DFT results

r²SCAN+U+rVV10 predicts that Cu2GeO4 [I41/a] has a total spin moment per formula unit of 0.00 μB.
PBEsol gives tetragonal Sc<sub>4</sub>CoAg<sub>3</sub> [No. 123] a total spin moment per formula unit of 0.40 μB.
r2SCAN gives Ni2PtSi4 [C2/m] a total spin moment per formula unit of 0.00 μB.
r2SCAN predicts that trigonal TiMo<sub>3</sub>CN<sub>3</sub> [No. 156] (remark: another spin order may be lower) has a total spin moment per formula unit of 0.75 μB.
r²SCAN+U gives PrEuTiO4 [Pca21] (remark: 4f moments left out; the magnetic order is undecided) a total spin moment per formula unit of 8.00 μB.
PBEsol predicts that orthorhombic Ta<sub>2</sub>Mn<sub>3</sub>Al [No. 65] (remark: another spin order may be lower) has a total spin moment per formula unit of 1.75 μB.
r2SCAN gives CaZnSn2 [P3m1] a total spin moment per formula unit of 0.00 μB.
r²SCAN+rVV10 predicts that rhombohedral Sb<sub>2</sub>SeS<sub>2</sub> [No. 160] has a total spin moment per formula unit of 0.00 μB.
LAK predicts that Ce2O3 [P-3m1] (remark: in its own antiferromagnetic order) has a total spin moment per formula unit of 0.00 μB.
r²SCANh gives monoclinic TiTa<sub>2</sub>O<sub>7</sub> [No. 12] a total spin moment per formula unit of 0.00 μB.
r2SCAN predicts that Tl4CdZn5Te8 [C2] has a total spin moment per formula unit of 0.00 μB.
rev-vdW-DF2 gives tetragonal SrFe<sub>2</sub>As<sub>2</sub> [No. 139] (remark: in its own antiferromagnetic order) a total spin moment per formula unit of 0.00 μB.
r²SCAN+U predicts that monoclinic Rb<sub>2</sub>InNpCl<sub>6</sub> [No. 14] has a total spin moment per formula unit of 4.0 μB.
r2SCAN gives tetragonal GeSiO<sub>4</sub> [No. 82] a total spin moment per formula unit of 0.00 μB.
rev-vdW-DF2 predicts that matlockite-type BaClF [No. 129] has a total spin moment per formula unit of 0.00 μB.
RPBE gives bunsenite (NiO) (remark: not the ground state) a total spin moment per formula unit of 1.88 μB.